Crystal; Space group; Functional; Unit-cell volume [Å³]; Number of formula units Z; Volume per atom [Å³]
Rb₃Nb₂Br₉; P6₃/mmc; r2SCAN+rVV10; 878.1; 2; 31.36